Crystal & Space group & Case & Functional & Remark & Result \\
\hline
Bi2CuF11 & P-1 & - & r²SCAN+U & - & magnetization M 0.00 μB per atom \\
HgZnGeS$_4$ & No. 82 & - & r²SCAN+rVV10 & - & bulk modulus B 43 GPa \\
CaUO2(SeO3)2 & P-1 & - & r2SCAN & - & stiffness matrix element C$_{11}$ 51.9 GPa; stiffness matrix element C$_{12}$ 22.9 GPa; stiffness matrix element C$_{13}$ 29.8 GPa; stiffness matrix element C$_{22}$ 113 GPa; stiffness matrix element C$_{23}$ 21.4 GPa; stiffness matrix element C$_{33}$ 65.3 GPa \\
ordered MoS0.25Se0.25Te1.5 & Cm & neutral vacancy on the tellurium sublattice (V_{Te}) (site 5 of 6), 24-atom supercell, referenced to the pure elements & LDA & doubtful: it includes the strain energy of another functional's geometry & E$_f$ 2.90 eV \\